Calculations on Pd₅PtB₄ (space group C2) with r2SCAN meta-GGA yield a conventional cell volume of 241.5 Å³, a number of formula units Z of 2 and a volume per atom of 12.07 Å³.